Calculated properties

Formula	Symmetry	Case	Theory	Force from third-order IFCs as % of that from second-order IFCs at classical thermal displacements	100 × τ<sub>4ph</sub>⁻¹/τ<sub>total</sub>⁻¹ for heat-carrying modes	Coherences' conductivity κ<sub>C</sub> as a percentage of total lattice thermal conductivity
K2Ti4O9	C2/m	at 600 K	DFT-r2SCAN	21	18	48